compound; space group; method; result
BiWSe2; P-6m2; r²SCAN+rVV10; "unit cell volume 101.6 Å³; number of atoms in the cell 4"
IrNiZn6; Pmm2; MACE-MPA-0 (machine-learned potential); unit-cell volume (8 atoms) 109.2 Å³